DFT results

Task: estimate the phonons alone in PBEsol, with the spins held in order, at 300 K result for Al3Fe8 (space group #166).
Answer: phonon-limited electrical resistivity at 300 K 31.31 μΩ-cm and phonon-limited electron mean free path at 300 K 7.6 nm